Computed values

Task: estimate the HISS result for D022-MgAl3 (I4/mmm).
Answer: unit cell volume (Z = 2) 140.1 Å³

Q: What does r²SCAN+rVV10 give for YRh3Ga2 (P6/mmm, no. 191)?
A: The volume of the unit cell is 100.1 Å³ and the number of atoms in the cell is 6.

Task: estimate the PBEsol result for CaBi2SnO6 (R3).
Answer: unit cell volume (hexagonal axes, 30 atoms) 439.2 Å³

Task: estimate the r2SCAN result for Pb3ZrRu2O9 (Cmmm).
Answer: unit cell volume (30 atoms) 391.1 Å³